Simulation summary

crystal, space group, theory, cell volume V (12 atoms) [Å³]
CoRu3Sn8, P422, BEEF-vdW, 240.0